First-principles data

Au$_2$O$_3$Se$_3$S in P2$_1$/m was studied in r²SCAN+rVV10, where its unit cell volume equals 340.9 Å³, its number of formula units Z equals 2 and its volume per atom equals 18.94 Å³.
zinc-blende aluminum phosphide was studied in PBEsol, where its unit cell volume equals 163.8 Å³, its number of formula units Z equals 4 and its volume per atom equals 20.47 Å³.
PbSnBr$_4$ in C2/m was studied in rev-vdW-DF2, where its unit cell volume equals 421.3 Å³ and its number of atoms in the cell equals 12.
Within r2SCAN, ZrRuRhPt in Pmmm is found to have a unit cell volume (Z = 1) of 61.92 Å³.
Within r²SCAN+rVV10, InNbO$_3$ in P2$_1$/c is found to have a unit cell volume of 283.8 Å³ and a number of formula units Z of 4.
CdHg$_4$S$_2$Se$_3$ in I$\bar{4}$m2 was studied in r2SCAN, where its unit cell volume equals 561.5 Å³ and its number of formula units Z equals 2.
Within optB88-vdW, Ag$_2$In in P6$_3$/mmc is found to have a unit cell volume of 119.1 Å³, a number of atoms in the cell of 6 and a volume per atom of 19.85 Å³.
Within PW91, MgZn$_4$S$_5$ in R3m is found to have a unit cell volume (hexagonal axes) of 632.1 Å³, a number of formula units Z of 3 and a volume per atom of 21.07 Å³.
Within HSE06, Ti$_3$Sb in Cmcm is found to have a unit cell volume (16 atoms) of 277.2 Å³.
Sn2Si3C4Ge in R3m was studied in r²SCAN+SOC, where its unit cell volume (hexagonal axes) equals 434.7 Å³ and its number of atoms in the cell equals 30.
Mg$_2$MnSc$_2$S$_6$ in C2/m was studied in r2SCAN, where its unit cell volume (Z = 2) equals 427.0 Å³.
K$_2$HF in P4/mmm was studied in PET-OMAD-S (machine-learned potential), where its unit cell volume (4 atoms) equals 79.65 Å³.
Within WC, Ba4AsSe3 in Pm-3m is found to have a unit cell volume (Z = 1) of 283.4 Å³ and a volume per atom of 35.43 Å³.
Pb$_4$Sn$_2$S$_2$TeSe$_3$ in C2 was studied in HSE06, where its unit cell volume (24 atoms) equals 693.6 Å³.
fluorine in Cmce was studied in r²SCAN+D3(BJ) (remark: doubtful: two programs disagree under rVV10), where its unit cell volume (8 atoms) equals 111.1 Å³ and its volume per atom equals 13.89 Å³.
In$_4$BAs$_5$ in R3m was studied in PBEsol, where its unit cell volume (hexagonal axes) equals 759.0 Å³ and its number of atoms in the cell equals 30.
Within r2SCAN, zinc-blende magnesium oxide is found to have a unit cell volume (Z = 4) of 94.72 Å³.
LiCrW2O8 in C2/c was studied in r²SCAN+U, where its unit cell volume equals 513.1 Å³ and its number of atoms in the cell equals 48.
Within SCAN+rVV10, CaInCl6 in Fm-3m is found to have a unit cell volume (32 atoms) of 1116 Å³.
Within r²SCAN+D3(BJ), SbSeI in P63mc is found to have a unit cell volume (Z = 2) of 197.3 Å³ and a volume per atom of 32.89 Å³.
VGa in Cmcm was studied in vdW-DF3-opt2, where its unit cell volume (Z = 4) equals 111.2 Å³.
Within rSCAN, ZnCdO2 in P4/mmm is found to have a unit cell volume of 46.60 Å³, a number of atoms in the cell of 4 and a volume per atom of 11.65 Å³.
double perovskite Sr$_2$CaMoO$_6$ was studied in r2SCAN, where its unit cell volume equals 275.8 Å³, its number of formula units Z equals 2 and its volume per atom equals 13.79 Å³.
TiWRu2 in P4/mmm was studied in r2SCAN, where its unit cell volume equals 58.38 Å³, its number of atoms in the cell equals 4 and its volume per atom equals 14.60 Å³.
FeSi-type RhSn was studied in r2SCAN, where its unit cell volume (Z = 4) equals 136.9 Å³.
Within PBE, Cs5NaS2 in I4/mcm is found to have a unit cell volume of 1864 Å³ and a number of atoms in the cell of 32.
Zr$_2$SnSiO$_8$ in Imm2 was studied in r2SCAN, where its unit cell volume equals 273.2 Å³ and its number of formula units Z equals 2.
MnFe$_2$Ni in I4/mmm was studied in MEAM (force field), where its unit cell volume equals 94.53 Å³, its number of formula units Z equals 2 and its volume per atom equals 11.82 Å³.
Within r2SCAN, NaAgIn$_2$S$_2$Te$_2$ in C2 is found to have a unit cell volume (16 atoms) of 478.2 Å³.
molybdenum monoarsenide in P$\bar{6}$m2 was studied in HISS, where its unit cell volume (2 atoms) equals 31.07 Å³.
Within r²SCAN+rVV10, tetragonal perovskite PbVO$_3$ is found to have a unit cell volume (5 atoms) of 65.95 Å³ and a volume per atom of 13.19 Å³.
In$_4$AlP$_4$Sb in I$\bar{4}$m2 was studied in PBEsol, where its unit cell volume equals 517.9 Å³ and its number of formula units Z equals 2.